DFT results

## C₇H₈O₂Te [P1̄], pressure: 4 GPa
LDA results
electron effective mass: 1.45 m_0

## ScTiTa₂C₄ [P2/m]
r2SCAN results
average Sc Bader charge: 1.71 e
average Ti Bader charge: 1.80 e
average Ta Bader charge: 2.08 e
average C Bader charge: -1.92 e

## CoN [F-43m]
r2SCAN results
Drude plasma energy ħΩ_p: 4.88 eV
root-mean-square Fermi velocity: 4.35 ×10⁵ m/s
λ × ρ0: 9.33 ×10⁻¹⁶ Ω m²

## rock-salt SrS [Fm-3m], P on S's site
r2SCAN+rVV10 with HSE06 band edges results
emission linewidth at room temperature for electron capture by the 0 charge state: 0.39 eV

## KBe₂B₃O₇ [C2/c]
r2SCAN results
electron effective mass for density of states calculations: 0.58 m_0
effective conduction band density of states (300 K): 1.1e+19 cm⁻³
spacing of the two lowest CBs: 0.95 eV
hole eff. mass: 4.1 m_0
mdh*: 6.9 m_0
effective DOS Nv (T = 300 K): 4.6e+20 cm⁻³

## Mg3Ru2 [P4132]
r2SCAN results
shear modulus μ: 55 GPa
Young's modulus E: 143 GPa

## ordered Sn₀.₅Ge₀.₅S [Pmn2₁]
r2SCAN+rVV10 results
mdh*: 0.93 m_0
effective DOS Nv (T = 300 K): 2.2e+19 cm⁻³
VB1–VB2 splitting: 0.11 eV

## Bi₂MgO₄ [C2/m]
HSE06 results
optical permittivity ε_opt: 4.65
refractive index: 2.16
birefringence δ: 0.323
sub-gap reflectivity R: 0.134
high-frequency polarizability α∞: 13.8 Å³ per formula unit

## ordered Mg₀.₅Cd₀.₅Sc₄Zr [I4/mmm], +1.6% equibiaxial strain in (110), other strain components zero
r2SCAN+D3(BJ) results
DOS within ~0.4 eV of EF: 1.338 states/eV per atom
strain energy per atom: 5.885 meV/atom
average in-plane stress (tensile positive): 2.352 GPa

## Hg4Te3S [P-4m2]
r2SCAN+rVV10 results
remark: has imaginary modes
wavenumber of the most imaginary phonon mode: -14 cm^-1

## Pm-3m BaMoO3(111) on Pna21 MgGeN2(010)
r2SCAN+rVV10 results
remark: this method failed a lab check: work of separation
ideal work of separation (W_sep): 2.49 J/m2

## MnGe₂O₆ [P4₂/mnm]
r2SCAN+U results
F_vib(50 K): 84 meV/atom
F_vib(100 K): 83 meV/atom
F_vib(200 K): 78 meV/atom
F_vib(298 K): 68 meV/atom
F_vib(600 K): 3 meV/atom
F_vib(1000 K): -137 meV/atom

## Ti₅S₈ [C2/m]
r2SCAN results
titanium 3d density of states at the Fermi energy per eV per titanium atom: 0.87
sulfur 3p density of states at the Fermi energy per eV per sulfur atom: 0.072

## CeNi₂B₂C [I4/mmm]
r2SCAN results
absorptive part of the interband relative permittivity at 3 eV: 10
absorptive part of the interband relative permittivity at 5 eV: 6.1

## F-43m BeSe(110) on Pca21 PtGeSe(010)
r2SCAN+rVV10 with HSE06 band edges results
hole barrier from BeSe into PtGeSe: -0.82 eV
electron barrier from PtGeSe into BeSe: 1.62 eV

## Rb2CsKAg4Se4 [C2/m], on the lattice of Rb2CsKAg4Te4
HSE06 results
avg. NN distance rNN: 3.115 Å
average nearest-neighbor distance at the 3-coordinate Se site: 2.789 Å